Formula, Symmetry, Case, Method, Result
LaNiPdGa2, P4/nmm, -, r2SCAN, magnitude of C_Q(Ni) 13.2 MHz; highest ν_NQR(Ni) 6.61 MHz; EFG V_zz (Pd) -1.64 ×10²¹ V/m²; (V_xx − V_yy)/V_zz at the Pd site 0.00; magnitude of C_Q(Pd) 26.1 MHz; highest ν_NQR(Pd) 7.84 MHz
AgCuCa10, No. 139, (110) plane strained biaxially by -1.2%, PBEsol, lowest q = 0 optical phonon frequency ν_opt (minus sign if imaginary) 50.46 cm^-1